MACE-MPA-0+D3(BJ) (machine-learned potential) run on ordered Cs0.25K0.25Rb0.5MgP (space group I4mm) finished: volume = 25.4 Å³ per atom
r2SCAN meta-GGA run on Al6Sr2Ba7O18 (space group Pnnm) finished: net magnetic moment = 0.00 μB per atom
r2SCAN meta-GGA run on chrysoberyl (Al2BeO4) finished: density = 3.71 g/cm³, energy above competing phases = -16 meV/atom, cohesive energy = 6.42 eV/atom [lab value: density 3.71 g/cm³ (chrysoberyl, printed as specific gravity)]
r2SCAN meta-GGA run on W3Lu2O12 (space group Pbcn) finished: density = 5.29 g/cm³, energy above competing phases = -5 meV/atom, cohesive energy = 6.75 eV/atom
HSE06 hybrid DFT run on C6H5Cl2NaO4S (space group P21/c), C monovacancy, Wyckoff position 4e at (0.42, 0.07, 0.75) finished: transition level above valence band (+1/0) = 0.19 eV, transition level below conduction band (+1/0) = 4.60 eV
r2SCAN+D3(BJ) run on HfS3 (space group P21/m) finished: mean distance from Hf to its 8 nearest neighbours = 2.610 Å
HSE06 hybrid DFT run on NiCdNa2F6 (space group P21/c) finished: calculated band gap = 5.29 eV
r2SCAN meta-GGA run on CuYSrSe2S (space group Cmcm) finished: electron density of states mass = 0.61 m_e, effective density of conduction states at 300 K = 1.2e+19 per cm³, distance to the next conduction band = 0.44 eV, hole mass = 0.91 m_e, hole density of states mass = 1.0 m_e, effective density of valence states at 300 K = 2.6e+19 per cm³
HSE06 hybrid DFT run on ZnO (space group P63mc), Cr migration by the interstitial mechanism, wurtzite, charge +3, unpaired electrons: 3 finished: migration barrier (within the (0 0 1) plane) = 1.26 eV
AM05 run on AgAuC2O6 (space group R-3), 1 + 1 superlattice (remark: doubtful: the average over energy may be far from the value at the Fermi level itself, and can even change the other way) finished: density of states within about 0.4 eV of the Fermi level = 0.485 states/eV per atom
r2SCAN meta-GGA run on Al3RuTh2 (space group P63/mmc) finished: bulk modulus = 108 GPa
r2SCAN meta-GGA run on K2GeBr4 (space group C2/m), under biaxial strain of +1% in the (001) plane finished: energy relative to the unstrained cell = 0.573 meV/atom, mean in-plane stress, positive in tension = 0.283 GPa
r2SCAN meta-GGA run on PtZr6Sb2 (space group P-62m), +3.6% (11-20) biaxial strain, out-of-plane dimension fixed (remark: without LO-TO splitting) finished: highest zone-center phonon frequency = 201 cm⁻¹
r2SCAN+rVV10 run on amorphous Zr69Y31 oxide (remark: a learned potential made the glass; this method failed its lab check; its conductivities tend to be low) finished: Allen-Feldman thermal conductivity at 300 K = 1.01 W/(m K), thermal diffusivity at 300 K = 0.411 mm²/s
r2SCAN + SOC run on Ba3ZnPtO6 (space group R-3c), holes finished: highest power factor over relaxation time (300 K) = 12 ×10¹⁰ W/(m K² s), highest power factor over relaxation time (600 K) = 12 ×10¹⁰ W/(m K² s), highest power factor over relaxation time (900 K) = 11 ×10¹⁰ W/(m K² s)
r2SCAN meta-GGA run on ordered PdIn0.25Al0.75 (space group R3) finished: mean interband ε2 from 800 to 2500 nm = 34